Computed values

r2SCAN meta-GGA predicts that Hf5In2 (C2/m, #12) has a Drude plasma frequency of 2.95 eV, a square root of the mean-square Fermi velocity of 2.97 ×10⁵ m/s, a product of resistivity and mean free path of 18.1 ×10⁻¹⁶ Ω m², a lowest plasma frequency ωp of 2.31 eV, a maximum plasma frequency of 3.56 eV and a ρλ along the most favorable axis of 14.0 ×10⁻¹⁶ Ω m².
r2SCAN meta-GGA predicts that Co2Rh7 (P-31m) has a Drude plasma frequency of 4.36 eV, a square root of the mean-square Fermi velocity of 3.06 ×10⁵ m/s, a product of resistivity and mean free path of 9.32 ×10⁻¹⁶ Ω m², a lowest plasma frequency ωp of 3.08 eV, a maximum plasma frequency of 4.88 eV and a ρλ along the most favorable axis of 7.93 ×10⁻¹⁶ Ω m².
r2SCAN meta-GGA predicts that K5O5Sb (C2, #5) has an electron occupation of the 3p subshell per potassium atom of 5.9, an occupied K 3p band center relative to the valence band maximum of -12.96 eV, an electron occupation of the 5s subshell per antimony atom of 0.8, an occupied Sb 5s band center relative to the valence band maximum of -6.89 eV, an electron occupation of the 5p subshell per antimony atom of 1.2 and an occupied Sb 5p band center relative to the valence band maximum of -3.44 eV.
r2SCAN meta-GGA gives a self-localized hole in β-LaS2 (remark: no self-trapped carrier was found) a self-trapping energy of 0.00 eV.
optB86b-vdW predicts that half-Heusler PtSnTi has a ΔEf of -0.8 eV per atom.
r²SCAN+rVV10 predicts that GeInLaSe4 (P21, #4) has an electron occupation of the 5d subshell per lanthanum atom of 1.7, an electron occupation of the 4f subshell per lanthanum atom of 0.2, an occupied La 4f band center relative to the valence band maximum of -1.59 eV, an electron occupation of the 5s subshell per indium atom of 1.9, an occupied In 5s band center relative to the valence band maximum of -2.85 eV and an electron occupation of the 5p subshell per indium atom of 1.0.
r2SCAN meta-GGA predicts that a randomly mixed alloy of Dy0.042Al1.958O3 (R-3c, #167) has an average first-neighbour Al–O interatomic distance of 1.92 Å and an average first-neighbour Dy–O interatomic distance of 2.19 Å.
r2SCAN meta-GGA predicts that the (010) surface of RuP2O7 (P-1) (ending in O over O, from the bulk band edges) has a conduction band minimum below the vacuum level of 8.1 eV.